Calculated properties

When Al2S2ClBr in Cm (-1.2% isotropic strain within the (010) plane) is calculated with r2SCAN+D3(BJ), the lowest optical phonon frequency at Γ (imaginary shown as negative) is 57.47 1/cm.